Calculated properties

Compound, Symmetry, Theory, Quadrupole coupling size (Hf) [MHz], Highest NQR line (Hf) [MHz]
ZnHfN2, P3m1, DFT-r2SCAN, 1439, 308